Computed values

NaScHf2O6 in No. 121 by PBE -> unit cell volume (Z = 2) 250.8 Å³, volume per atom 12.54 Å³
KYMn2O6 in No. 187 by SevenNet-l3i5 (machine-learned potential) -> unit cell volume 123.3 Å³, number of atoms in the cell 10
Y4CdAs4S in R3m by PET-MAD-S 1.6 (machine-learned potential) -> volume of the unit cell (hexagonal axes, 30 atoms) 959.9 Å³, volume per atom 32.00 Å³
GeSb2Se7 in No. 2 by r²SCAN+rVV10 -> unit cell volume 540.8 Å³, number of atoms in the cell 20, volume per atom 27.04 Å³
Ca2MnN3 in No. 2 by PET-OMat-S (machine-learned potential) -> volume of the unit cell 162.4 Å³, number of formula units Z 2
MgGaAl in No. 74 by HISS -> cell volume (Z = 4) 220.8 Å³
CeZr5C4N2 in No. 11 by PBEsol -> volume of the conventional unit cell (Z = 2) 312.2 Å³
orthorhombic LaInO3 in No. 62 by HSE06 -> unit cell volume 279.9 Å³, number of formula units Z 4
Y3Ga8 in No. 12 by r2SCAN -> unit-cell volume (Z = 2) 437.6 Å³, volume per atom 19.89 Å³
Li2SrS2 in P-3m1 by r²SCAN+rVV10 -> cell volume (5 atoms) 101.0 Å³
ZrW2TaC4 in No. 12 by r2SCAN -> unit cell volume (16 atoms) 178.2 Å³, volume per atom 11.14 Å³
Al3B5N8 in No. 38 by r²SCAN+D3(BJ) -> conventional cell volume (Z = 2) 347.7 Å³
CsRbAgCl7 in No. 119 by r2SCAN -> cell volume 611.8 Å³, number of formula units Z 2
PtCu3 in No. 166 by r²SCAN+D3(BJ)-ATM -> unit cell volume (hexagonal axes, Z = 6) 302.7 Å³
Ag3Hg2In3Se8 in P-4 by r²SCAN+D4 -> cell volume V 449.3 Å³, number of atoms in the cell 16
Ni3Ga in No. 139 by HISS -> cell volume (Z = 2) 87.45 Å³
NaFe3F10 in No. 121 by PBE+U -> volume of the unit cell (56 atoms) 598.1 Å³, volume per atom 10.68 Å³
PtPd2 in No. 164 by MACE-MPA-0 (machine-learned potential) -> conventional cell volume 46.46 Å³, number of formula units Z 1
ZrAg5 in No. 123 by PBEsol -> unit-cell volume (6 atoms) 104.5 Å³
calcio-olivine (Ca2SiO4) by r2SCAN -> volume of the unit cell (Z = 4) 383.9 Å³
TiFe5 in No. 216 by r2SCAN -> unit cell volume 305.8 Å³, number of atoms in the cell 24
NaNiO2 in Pna21 by r²SCAN+U -> cell volume (Z = 4) 207.8 Å³, volume per atom 12.99 Å³
LaYO3 in P21/m by B3LYP -> unit cell volume 192.2 Å³, number of formula units Z 2, volume per atom 19.22 Å³
SiGe7 in P-4m2 by PBEsol -> unit-cell volume 180.5 Å³, number of atoms in the cell 8